| Crystal | Space group | System | Theory | Result | measured |
|---|---|---|---|---|---|
| C4H12F4O2Te2Pb2 | P-1 | 4.5 GPa | HSE06+BSE | binding energy of the lowest direct exciton 0.646 eV; energy of the lowest bright exciton 3.523 eV; refractive index at 589 nm with excitons 2.134 | - |
| Cs2AuI | Fm-3m | - | HSE06+BSE | binding energy of the lowest direct exciton 0.911 eV; energy of the lowest bright exciton 2.711 eV; refractive index at 589 nm with excitons 2.392 | - |
| post-aragonite calcium carbonate | - | - | HSE06+BSE | binding energy of the lowest direct exciton 1.848 eV; refractive index at 589 nm with excitons 1.840 | CaCO3 (calcite): refractive index = 1.658 (at 589 nm, one index of a birefringent crystal) |
| reidite (zirconium(IV) silicate) | I4_1/a | biaxial ε∥ = +0.8%, (001) plane | HSE06+BSE | binding energy of the lowest direct exciton 0.788 eV; energy of the lowest bright exciton 5.252 eV; refractive index at 589 nm with excitons 2.121 | unstrained ZrSiO4 (zircon, I41/amd): refractive index = 2 (rounded to one decimal, opacifier crystals in glaze) |
| dimagnesium titanate | C2/m | at the lattice parameters of Mg2ZrO4 | G0W0+BSE | binding energy of the lowest direct exciton 1.470 eV; energy of the lowest bright exciton 3.404 eV; refractive index at 589 nm with excitons 2.044 | unstrained Mg2TiO4 (cubic, Fd-3m): refractive index = 1.959 (at 589 nm) |
| K2MgGeO4 | I-4 | - | HSE06+BSE | binding energy of the lowest direct exciton 1.085 eV; refractive index at 589 nm with excitons 1.746 | - |
| InGaCl6 | C2 | - | HSE06+BSE | binding energy of the lowest direct exciton 1.585 eV; energy of the lowest bright exciton 4.208 eV; onset of strong absorption (10 per μm) 4.097 eV; reflectance at 589 nm 10.35 %; refractive index at 589 nm 1.948 | - |
| ScAlN2 | P3m1 | - | G0W0+BSE | binding energy of the lowest direct exciton 0.390 eV; refractive index at 589 nm with excitons 2.371 | - |
| Ba2ScTaO6 | I4/mmm | at the lattice parameters of Ba2YTaO6 | G0W0+BSE | binding energy of the lowest direct exciton 0.483 eV; refractive index at 589 nm with excitons 2.195 | - |
| CsAlF4 | P4/mmm | - | HSE06+BSE | binding energy of the lowest direct exciton 1.369 eV; refractive index at 589 nm with excitons 1.533 | - |
| Ge2H6O2Te | Cmcm | - | HSE06+BSE | binding energy of the lowest direct exciton 0.970 eV; energy of the lowest bright exciton 2.614 eV; refractive index at 589 nm with excitons 2.217 | - |
| Y2C3N6 | C2/m | biaxial ε∥ = +2.4%, (001) plane | HSE06+BSE | binding energy of the lowest direct exciton 0.828 eV; energy of the lowest bright exciton 3.002 eV; refractive index at 589 nm with excitons 2.186 | - |